When sodium gallium telluride (NaGaTe2) (I4/mcm, tetragonal) is calculated with r2SCAN+rVV10, the volume of the unit cell (16 atoms) is 453.1 Å³ and the volume per atom is 28.32 Å³. When tetragonal NiPd$_{2}$ (I4/mmm) is calculated with DFT (PBEsol), the volume of the unit cell is 79.74 Å³ and the number of atoms in the cell is 6. We ran DFT-LDA on cubic HfSe$_{2}$ (Pa$\bar{3}$) and found that its volume of the unit cell is 270.7 Å³ and its number of atoms in the cell is 12. When monoclinic GeSiCSn (Cc) is calculated with HISS, the volume of the unit cell (Z = 4) is 278.9 Å³.